Computed values

According to PET-OMat-S (machine-learned potential), TiSi$_{3}$O$_{8}$ in #12 has a unit-cell volume of 208.2 Å³, a number of atoms in the cell of 24 and a volume per atom of 8.675 Å³.

At the vdW-DF3-opt1 level, Pb$_{4}$GeS$_{3}$Se$_{2}$ in #107 shows a unit-cell volume of 520.3 Å³ and a number of atoms in the cell of 20.

According to rVV10, Mo$_{2}$N in #141 has a unit-cell volume (Z = 4) of 149.0 Å³ and a volume per atom of 12.42 Å³.

According to GFN1-xTB (tight binding), AlB$_{5}$As$_{6}$ in #38 has a unit-cell volume (24 atoms) of 418.5 Å³ and a volume per atom of 17.44 Å³.

According to DFT (r2SCAN), Ni$_{4}$Cu$_{3}$In in #51 has a unit-cell volume of 190.7 Å³ and a number of formula units Z of 2.

At the PET-OMat-S (machine-learned potential) level, W$_{5}$HfSi$_{9}$ in #42 shows a unit-cell volume of 863.8 Å³, a number of atoms in the cell of 60 and a volume per atom of 14.40 Å³.

According to r2SCAN+U, Fe$_{2}$O$_{3}$ in #9 has a unit-cell volume (Z = 4) of 303.2 Å³ and a volume per atom of 15.16 Å³.

At the BEEF-vdW level, TiNbWAl in #99 shows a unit-cell volume of 66.46 Å³, a number of atoms in the cell of 4 and a volume per atom of 16.61 Å³.

According to DFT (PBEsol), Ta$_{5}$Mo$_{3}$N$_{8}$ in #38 has a unit-cell volume of 327.0 Å³ and a number of atoms in the cell of 32.

At the DFT (r2SCAN) level, CsGeI2Br in P4/mmm shows a unit-cell volume of 198.3 Å³ and a number of atoms in the cell of 5.

According to DFT (r2SCAN), Ti2W2CoPt3Si8 in C2/m has a unit-cell volume (Z = 2) of 458.8 Å³.

According to SCAN, layered perovskite Sr$_{2}$RuO$_{4}$ has a unit-cell volume of 190.7 Å³ and a number of atoms in the cell of 14.

According to DFT (r2SCAN), MnCoGa$_{2}$ in #139 has a unit-cell volume (Z = 2) of 104.6 Å³ and a volume per atom of 13.07 Å³.

According to PET-MAD-S 1.6 (machine-learned potential), RbKCu$_{6}$S$_{4}$ in #8 has a unit-cell volume (24 atoms) of 438.0 Å³.

At the DFT (PBE) level, rock-salt NbC shows a unit-cell volume (8 atoms) of 90.06 Å³.

At the DFT (r2SCAN) level, Zn3Al2Te6 in R3 shows a unit-cell volume (hexagonal axes, 33 atoms) of 1003 Å³ and a volume per atom of 30.40 Å³.

At the DFT (PBEsol) level, GaAl$_{3}$As$_{4}$ in #9 shows a unit-cell volume (32 atoms) of 732.2 Å³.

According to DFT (LDA), MgHfO$_{3}$ in #99 has a unit-cell volume of 65.53 Å³ and a number of atoms in the cell of 5.

According to DFT (PBEsol), MgTiCuZn in F-43m has a unit-cell volume (Z = 4) of 237.2 Å³.

At the DFT (PBE) level, defect chalcopyrite CdGa$_{2}$Se$_{4}$ shows a unit-cell volume (Z = 2) of 378.2 Å³.

At the r2SCAN+rVV10 level, K$_{2}$GeAs$_{2}$ in #72 shows a unit-cell volume of 603.6 Å³ and a number of atoms in the cell of 20.

According to HSE06+D3, K$_{3}$NaH$_{4}$ in #221 has a unit-cell volume of 154.0 Å³ and a number of formula units Z of 1.

At the SevenNet-l3i5 (machine-learned potential) level, CaBiS$_{2}$Cl in #12 shows a unit-cell volume (Z = 4) of 547.2 Å³.

According to DFT (r2SCAN), SrZn2 in Imma has a unit-cell volume (Z = 4) of 280.0 Å³.